Simulation summary

compound & space group & method & remark & result \\
\hline
HgAg$_{2}$Br$_{2}$I$_{2}$ & No. 1 & AM05 & - & unit cell volume 244.5 Å³; number of formula units Z 1 \\
InCu$_{4}$La & No. 65 & HSE06 & - & conventional cell volume (12 atoms) 215.6 Å³ \\
C14H10N4O4 & P-1 & PET-MAD-S 1.6+D3(BJ) (machine-learned potential) & - & unit-cell volume 329.4 Å³; number of formula units Z 1; volume per atom 10.29 Å³ \\
In$_{3}$Cs$_{2}$I$_{11}$ & No. 5 & PBE & - & cell volume V (32 atoms) 3598 Å³; volume per atom 112.4 Å³ \\
lithium sulfide (Li$_{2}$S) & No. 136 & r2SCAN+D3(BJ) & doubtful & cell volume V 105.1 Å³; number of formula units Z 2 \\
AlGaS$_{2}$Se & No. 8 & r2SCAN & - & cell volume 230.6 Å³; number of atoms in the cell 10 \\
chalcopyrite silver indium selenide & - & r2SCAN+D4 & - & cell volume V (Z = 4) 443.8 Å³ \\
SrAg6As2 & P4/mmm & PBEsol & - & cell volume V 173.5 Å³; number of atoms in the cell 9 \\
ZnCd$_{2}$MgSO$_{3}$ & No. 6 & PBEsol & - & cell volume V (Z = 1) 124.7 Å³; volume per atom 15.59 Å³ \\
TiHfSe$_{2}$Te$_{2}$ & No. 156 & optB88-vdW & - & volume of the conventional unit cell 163.3 Å³; number of formula units Z 1; volume per atom 27.22 Å³ \\
Y2TeS2 & Immm & HSE06+D3 & - & cell volume 287.5 Å³; number of formula units Z 2 \\
Zn$_{5}$S$_{2}$Se$_{3}$ & No. 44 & MACE-MPA-0 (machine-learned potential) & - & cell volume 445.7 Å³; number of formula units Z 2 \\
AlAsO4 & I-4 & MACE-MPA-0 (machine-learned potential) & - & cell volume (Z = 2) 211.2 Å³ \\
IrMnY & No. 74 & r2SCAN & - & conventional cell volume 215.4 Å³; number of atoms in the cell 12; volume per atom 17.95 Å³ \\
Mn$_{2}$FeCuO$_{6}$ & No. 146 & PBEsol & - & conventional cell volume (hexagonal axes) 282.6 Å³; number of formula units Z 3 \\
CoThSi$_{3}$ & No. 107 & r2SCAN & - & volume of the unit cell 163.2 Å³; number of formula units Z 2 \\
Pd$_{2}$NiCo$_{3}$Fe$_{3}$ & No. 157 & PBEsol & - & unit cell volume (Z = 1) 106.1 Å³ \\
Ge$_{2}$Sn$_{9}$C & No. 156 & PET-MAD-S 1.6 (machine-learned potential) & - & unit cell volume 360.0 Å³; number of formula units Z 1 \\
Tm2AlO4Br & Cmcm & PBE & - & cell volume 461.8 Å³; number of formula units Z 4 \\
TiAl & Cmmm & revTPSS & - & cell volume 63.50 Å³; number of atoms in the cell 4 \\
CuPt-ordered In$_{2}$AsSb & - & LDA & - & unit cell volume (hexagonal axes) 368.4 Å³; number of atoms in the cell 12; volume per atom 30.70 Å³ \\
Ni$_{12}$Zr$_{2}$Si$_{7}$ & No. 147 & PBEsol & - & volume of the unit cell 254.2 Å³; number of atoms in the cell 21 \\
Ag$_{5}$S$_{3}$ & No. 38 & r2SCAN+rVV10 & - & volume of the unit cell 2854 Å³; number of atoms in the cell 144 \\
In$_{2}$Au$_{3}$Co & No. 8 & PBEsol & - & unit cell volume (Z = 4) 442.9 Å³ \\
Pb$_{3}$Sc$_{5}$ & No. 193 & r2SCAN & - & unit cell volume 388.2 Å³; number of formula units Z 2 \\
Al$_{2}$Co$_{4}$TiSc & No. 123 & r2SCAN+rVV10 & - & unit-cell volume 99.89 Å³; number of formula units Z 1 \\
CaSrSb$_{2}$O$_{4}$Cl$_{2}$ & No. 38 & LDA & - & unit cell volume 342.5 Å³; number of formula units Z 2; volume per atom 17.13 Å³ \\
Cr5Mo2 & I4/mmm & PBEsol & - & cell volume 173.7 Å³; number of atoms in the cell 14 \\
GaCo$_{3}$Ge$_{3}$ & No. 22 & r2SCAN & - & conventional cell volume (Z = 8) 767.2 Å³ \\
AgCd$_{3}$Ta$_{6}$ & No. 38 & PET-MAD-S 1.6 (machine-learned potential) & - & volume of the conventional unit cell 371.3 Å³; number of atoms in the cell 20; volume per atom 18.56 Å³ \\
Al$_{2}$ZnTa & No. 119 & PBEsol & - & unit cell volume (8 atoms) 122.8 Å³; volume per atom 15.34 Å³ \\
TiZn$_{2}$SiO$_{6}$ & No. 146 & PBEsol & - & cell volume (hexagonal axes, 30 atoms) 279.2 Å³ \\